crystal, symmetry, functional, remark, result
cubic CdTe, -, r²SCAN+SOC, "The undoped crystal's own electrons and holes change the coefficient by 10 μV/K or more up to 10¹⁸ per cm³ at 900 K, and the second set's often at heavier doping and lower temperature too. Those values hang on the gap, and on giving electrons and holes the same relaxation time. r2SCAN usually makes a gap too narrow. HSE06 gives these bands a gap of 1.28 eV", undoped electrical conductivity over relaxation time at 600 K 0.00033 ×10¹⁸ per Ω m s; undoped electrical conductivity over relaxation time at 900 K 0.013 ×10¹⁸ per Ω m s
Ba2Bi2O2Se3, C2/m, HSE06+SOC, -, undoped electrical conductivity over relaxation time at 900 K 0.0019 ×10¹⁸ per Ω m s
orthorhombic In2GeS4, "Pnma, No. 62", r²SCAN+SOC, "The undoped crystal's own electrons and holes change the coefficient by 10 μV/K or more up to 10¹⁸ per cm³ at 900 K, and the second set's often at heavier doping and lower temperature too. Those values hang on the gap, and on giving electrons and holes the same relaxation time. r2SCAN usually makes a gap too narrow. HSE06 gives these bands a gap of 1.30 eV", "conductivity-to-relaxation-time ratio (undoped, a direction, 600 K) 0.00049 ×10¹⁸ per Ω m s; conductivity-to-relaxation-time ratio (undoped, a direction, 900 K) 0.017 ×10¹⁸ per Ω m s; b-axis electrical conductivity per relaxation time σ/τ of the undoped material at 600 K 0.00092 ×10¹⁸ per Ω m s; b-axis electrical conductivity per relaxation time σ/τ of the undoped material at 900 K 0.032 ×10¹⁸ per Ω m s; c-axis electrical conductivity per relaxation time σ/τ of the undoped material at 600 K 0.00035 ×10¹⁸ per Ω m s; c-axis electrical conductivity per relaxation time σ/τ of the undoped material at 900 K 0.011 ×10¹⁸ per Ω m s"
orthorhombic BeSiAsP, "I2_12_12_1, No. 24", HSE06+SOC, -, "conductivity-to-relaxation-time ratio (undoped, a direction, 900 K) 0.00062 ×10¹⁸ per Ω m s; b-axis electrical conductivity per relaxation time σ/τ of the undoped material at 900 K 0.00057 ×10¹⁸ per Ω m s; c-axis electrical conductivity per relaxation time σ/τ of the undoped material at 900 K 0.00080 ×10¹⁸ per Ω m s"
orthorhombic CuAlTeS, "I2_12_12_1, No. 24", HSE06+SOC, -, undoped electrical conductivity over relaxation time at 900 K 0.00018 ×10¹⁸ per Ω m s
beta-SnS, Cmcm, r²SCAN+SOC, "The undoped crystal's own electrons and holes change the coefficient by 10 μV/K or more up to 10¹⁸ per cm³ at 600 K and up to 10¹⁹ at 900 K, and the second set's often at heavier doping and lower temperature too. Those values hang on the gap, and on giving electrons and holes the same relaxation time. r2SCAN usually makes a gap too narrow. HSE06 gives these bands a gap of 0.55 eV", c-axis electrical conductivity per relaxation time σ/τ of the undoped material at 300 K 0.0058 ×10¹⁸ per Ω m s; c-axis electrical conductivity per relaxation time σ/τ of the undoped material at 600 K 0.31 ×10¹⁸ per Ω m s; c-axis electrical conductivity per relaxation time σ/τ of the undoped material at 900 K 1.5 ×10¹⁸ per Ω m s
hexagonal TlMo3Te3, "P6_3/m, No. 176", HSE06+SOC, -, undoped electrical conductivity over relaxation time at 300 K 47 ×10¹⁸ per Ω m s; undoped electrical conductivity over relaxation time at 600 K 52 ×10¹⁸ per Ω m s; undoped electrical conductivity over relaxation time at 900 K 53 ×10¹⁸ per Ω m s
rhombohedral SnP3, "R-3m, No. 166", HSE06+SOC, -, "conductivity-to-relaxation-time ratio (undoped, a direction, 300 K) 230 ×10¹⁸ per Ω m s; conductivity-to-relaxation-time ratio (undoped, a direction, 600 K) 230 ×10¹⁸ per Ω m s; conductivity-to-relaxation-time ratio (undoped, a direction, 900 K) 230 ×10¹⁸ per Ω m s; c-axis electrical conductivity per relaxation time σ/τ of the undoped material at 300 K 450 ×10¹⁸ per Ω m s; c-axis electrical conductivity per relaxation time σ/τ of the undoped material at 600 K 450 ×10¹⁸ per Ω m s; c-axis electrical conductivity per relaxation time σ/τ of the undoped material at 900 K 450 ×10¹⁸ per Ω m s"
monoclinic HfZrTiNi3PdAs4, "Pm, No. 6", r²SCAN+SOC, "The undoped crystal's own electrons and holes change the coefficient by 10 μV/K or more up to 10²⁰ per cm³ at 300 K, up to 10²¹ at 600 K and up to 10²¹ at 900 K, and the second set's often at heavier doping and lower temperature too. Those values, of which some even have their sign reversed, hang on the overlap, and on giving electrons and holes the same relaxation time. r2SCAN can close a real gap. HSE06 gives these bands no gap", "σ_3/τ (undoped, 300 K) 6.9 ×10¹⁸ per Ω m s; σ_3/τ (undoped, 600 K) 10 ×10¹⁸ per Ω m s; σ_3/τ (undoped, 900 K) 13 ×10¹⁸ per Ω m s"
tetragonal SmSF, "P4/nmm, No. 129", r²SCAN+SOC, -, "conductivity-to-relaxation-time ratio (undoped, a direction, 900 K) 0.00049 ×10¹⁸ per Ω m s; c-axis electrical conductivity per relaxation time σ/τ of the undoped material at 900 K 0.00014 ×10¹⁸ per Ω m s"
BiCuOTe, P4/nmm, r²SCAN+SOC, "The undoped crystal's own electrons and holes change the coefficient by 10 μV/K or more up to 10²⁰ per cm³ at 300 K, up to 10²⁰ at 600 K and up to 10²¹ at 900 K, and the second set's often at heavier doping and lower temperature too. Those values, of which some even have their sign reversed, hang on the overlap, and on giving electrons and holes the same relaxation time. r2SCAN can close a real gap. HSE06 gives these bands a gap of 0.20 eV", "conductivity-to-relaxation-time ratio (undoped, a direction, 300 K) 8.5 ×10¹⁸ per Ω m s; conductivity-to-relaxation-time ratio (undoped, a direction, 600 K) 19 ×10¹⁸ per Ω m s; conductivity-to-relaxation-time ratio (undoped, a direction, 900 K) 32 ×10¹⁸ per Ω m s; c-axis electrical conductivity per relaxation time σ/τ of the undoped material at 300 K 3.9 ×10¹⁸ per Ω m s; c-axis electrical conductivity per relaxation time σ/τ of the undoped material at 600 K 8.8 ×10¹⁸ per Ω m s; c-axis electrical conductivity per relaxation time σ/τ of the undoped material at 900 K 15 ×10¹⁸ per Ω m s"
orthorhombic LaOSe, "Cmce, No. 64", r²SCAN+SOC, "The undoped crystal's own electrons and holes change the coefficient by 10 μV/K or more up to 10¹⁹ per cm³ at 900 K, and the second set's often at heavier doping and lower temperature too. Those values hang on the gap, and on giving electrons and holes the same relaxation time. r2SCAN usually makes a gap too narrow. HSE06 gives these bands a gap of 1.38 eV", undoped electrical conductivity over relaxation time at 600 K 0.0041 ×10¹⁸ per Ω m s; undoped electrical conductivity over relaxation time at 900 K 0.12 ×10¹⁸ per Ω m s